r2SCAN, from the optical spectrum run on Ni7Cu intermetallic (Fm-3m) finished: ħω_p (Drude) = 6.71 eV
r2SCAN, from the optical spectrum run on molybdenum selenide (Mo9Se11) (P6_3/m) finished: ħω_p (Drude) = 0.71 eV
r2SCAN, from the optical spectrum run on TaZn2Ga intermetallic (P4/mmm) finished: ħω_p (Drude) = 5.37 eV